First-principles data

[PET-OMAD-S (machine-learned potential)] barium selenite in P21/m: bulk modulus = 46 GPa
[DFT-r2SCAN] Rb2AgCl2F2 in I4/mmm: permittivity at 633 nm (ε1) = 2.7, permittivity at 633 nm (ε2) = 1.0
[DFT-r2SCAN] TiV2Rh in F-43m: states at the Fermi level per eV per atom of its element (Ti 3d) = 0.50, states at the Fermi level per eV per atom of its element (V 3d) = 0.66, states at the Fermi level per eV per atom of its element (Rh 4d) = 0.27
[DFT-r2SCAN] FeCu3Al4 (104) surface in P4/mmm: adsorption energy of H2O by r2SCAN = -0.43 eV, adsorption energy of NH3 by r2SCAN = -0.78 eV, adsorption energy of H2O less that of NH3 by r2SCAN = 0.352 eV
[r²SCAN with HSE06 band edges] La3AgSiSe7 in P63, Zr on La's site, in the growth that favours it most: formation energy with Fermi level at valence band top (charge +1) = 0.08 eV, formation energy with Fermi level at valence band top (charge 0) = 1.79 eV, formation energy with Fermi level at valence band top (charge -1) = 4.21 eV
[r²SCAN+rVV10] AlGaAs2(112) [zincblende (110)]/Ge(110), lattice match 2: work of separation = 2.11 J/m², shortest distance across = 2.44 Å, interface dipole = -0.217 eV
[r²SCAN+rVV10] Ba2MgBiAs in Cmc21: energy above hull = 23 meV/atom, cohesive energy = 3.52 eV/atom, density = 5.38 g/cm³, formation energy with spin-orbit coupling = -1.136 eV/atom
[r²SCAN+rVV10] BaMgBiF in P4/nmm: electron mass (in the ab plane) = 0.27 m_e, electron mass (along c) = 1.1 m_e
[r²SCAN with HSE06 band edges] ordered ZnTe0.2Se0.8 in I-4m2, F_Se, Wyckoff 4f, x = 0, y = 0.5, z = 0.05: transition level above valence band (+1/-1) = 1.61 eV, transition level below conduction band (+1/-1) = 0.46 eV
[DFT-HSE06] Sc2Cr4Ga3N3 in C2/c: calculated least direct gap = 1.04 eV
[DFT-r2SCAN] Hf4IrAu in P4/mmm: states at Fermi level with spin-orbit coupling = 0.47 per eV per atom
[DFT-r2SCAN] V3W13 in Amm2: colour CIELAB (L*) = 79, colour CIELAB (a*) = 2, colour CIELAB (b*) = 2, colour CIELAB (C*) = 3